DFT results

Ir(001) bonded to rutile-type SnO2(100) was studied in r²SCAN+rVV10 (remark: this method failed a lab check: a work of adhesion's change between two substrates), where its ideal work of separation equals 2.29 J/m2, its interfacial work of adhesion (bounded above by 2γ of the metal) equals 2.29 J/m2 and its Young's contact angle equals 111 °.